Calculated properties

- InMn₂Ti₃ (space group P4/mmm, No. 123): DFT (r2SCAN) cohesive energy 3.99 eV/atom, states at Fermi level 0.40 per eV per atom, unenhanced Sommerfeld coefficient 5.58 mJ/(mol K²), density 6.79 g/cm³
- Cu₂Yb (space group Imma, No. 74): DFT (r2SCAN) energy above hull 0.0 meV/atom, cohesive energy 3.49 eV/atom, states at Fermi level 0.57 per eV per atom, unenhanced Sommerfeld coefficient 4.02 mJ/(mol K²), density 9.57 g/cm³, formation energy with spin-orbit coupling -0.235 eV/atom
- Mo₂As₃P (space group Cm, No. 8): DFT (r2SCAN) energy above hull 39 meV/atom, cohesive energy 4.21 eV/atom, states at Fermi level 0.26 per eV per atom, unenhanced Sommerfeld coefficient 3.66 mJ/(mol K²), density 7.59 g/cm³
- RbAuI₄O₁₂ (space group C2, No. 5): DFT (r2SCAN) vibrational entropy (50 K) 68 J/(mol K), vibrational entropy (100 K) 171 J/(mol K), vibrational entropy (200 K) 340 J/(mol K), vibrational entropy (298 K) 468 J/(mol K), vibrational entropy (600 K) 740 J/(mol K), vibrational entropy (1000 K) 958 J/(mol K)
- Au₂Pd₃V (space group C2/m, No. 12): DFT (r2SCAN) energy above hull 49 meV/atom, cohesive energy 4.13 eV/atom, states at Fermi level 0.56 per eV per atom, unenhanced Sommerfeld coefficient 7.92 mJ/(mol K²), density 13.48 g/cm³, formation energy with spin-orbit coupling -0.171 eV/atom
- Au₂SbTe₂ (space group P-3m1, No. 164): r²SCAN+rVV10 energy above hull 109 meV/atom, cohesive energy 3.08 eV/atom, states at Fermi level 0.55 per eV per atom, unenhanced Sommerfeld coefficient 6.45 mJ/(mol K²), density 10.07 g/cm³, formation energy with spin-orbit coupling -0.005 eV/atom
- CuRhTe₄ (space group P2/m, No. 10), [100] axis strained uniaxially by +1.6%: PBEsol+DMFT electronic heat capacity coefficient γ 4.266 mJ/(mol K²)
- CuGd₃SiS₇ (space group P6₃, No. 173): DFT (r2SCAN) vibrational entropy (50 K) 36 J/(mol K), vibrational entropy (100 K) 114 J/(mol K), vibrational entropy (200 K) 253 J/(mol K), vibrational entropy (298 K) 355 J/(mol K), vibrational entropy (600 K) 551 J/(mol K), vibrational entropy (1000 K) 702 J/(mol K)
- amorphous Zr66.7Co33.3: DFT (r2SCAN) (remark: a learned potential made the glass) vibrational entropy at 300 K 4.53 k_B per atom, zero-point energy 26.2 meV/atom
- Co₂Mn₃ (space group R-3m, No. 166): DFT (r2SCAN) energy above hull 85 meV/atom, cohesive energy 3.95 eV/atom, states at Fermi level 0.71 per eV per atom, unenhanced Sommerfeld coefficient 8.30 mJ/(mol K²), density 7.61 g/cm³
- SrMn2P2 (space group I4/mmm): DFT (r2SCAN) vibrational entropy (50 K) 15.5 J/(mol K), vibrational entropy (100 K) 50.0 J/(mol K), vibrational entropy (200 K) 111.5 J/(mol K), vibrational entropy (298 K) 155.5 J/(mol K), vibrational entropy (600 K) 239.0 J/(mol K), vibrational entropy (1000 K) 302.0 J/(mol K)
- amorphous Sb₅₉Te₄₁ (at.%): r²SCAN+rVV10 (remark: a learned potential made the glass) vibrational entropy at 300 K 6.03 k_B per atom, zero-point energy 17.1 meV/atom